Calculated properties

Formula	Symmetry	System	Theory	Theoretical energy gap [eV]
SnPb₇Cs₈O₁₂	No. 1	start: r²SCAN	GW (G₀W₀@r2SCAN)	3.90
CaBaSiS₄	No. 11	-	r2SCAN+rVV10	2.99
PtBa₂P₃	No. 14	-	HSE06	0.00
PtV₅	No. 65	-	HSE12s	0.00
Ga₂InTlBr₈	No. 119	-	HSE06	3.38
C11H11N5O7	P-1	-	HSE06	2.58
Sr5SnSe6	C2/m	-	r2SCAN+rVV10	2.30
V₂CdS₆	No. 12	-	PBEsol+DMFT	0.00
Sn₂VBaF₈(010) slab	No. 2	film 11.0 angstroms in thickness	HISS	3.06
Al₅IrSc₆	No. 65	-	r2SCAN	0.00
Zn₂SrKF₈	No. 82	-	HSE06	0.13
InZrPt₂	No. 194	-	r2SCAN	0.00
IrRbSe₂	No. 164	-	HSE06	2.01
Fe₃ReV₆	No. 166	-	r2SCAN	0.00
Cd₂MgI₆	No. 12	-	HSE06	3.14
PdSc₆Si₂(101̄0) slab	No. 189	film 6.3 angstroms in thickness	HSE06	0.00
ReCeCsN₄	No. 11	-	HSE06	2.39
SnInNb₆	No. 200	-	HSEsol	0.00
ZnPd₈V₂	No. 12	-	r2SCAN	0.00
Gd₂AsO₂	No. 64	-	HSE06	1.20
CrKP₂Se₇	No. 5	-	HSE06	2.31
NaTl2USe4	P2/m	-	HSE06	1.17
TlCaPuBr6	P-31c	-	HSE06	3.30
rhombohedral CsGeCl₃	No. 160	-	PBEsol	1.37
Nb3Mn8Zn	Cm	-	r2SCAN	0.00
Sc₂CuO	No. 160	(0001) plane strained biaxially by +3%, remaining dimensions unchanged	HSE06	0.00
Cs2La2SSe3	P3m1	+0.75% biaxial strain in the (0001) plane	rMS-RPBEl	2.70
In2AlN3	P-3m1	at 9 GPa	DD-r2SCANH	2.83
Pd₃SrSi₂	No. 74	-	HSE06	0.00
NaRb₄F₆	No. 167	-	r2SCAN	0.00
PbAt₂	-	two-dimensional crystal, bilayer, parallel stacking, At above subsurface At	HISS+SOC	1.16
BeSi₆C₆	No. 164	-	HSE06	1.07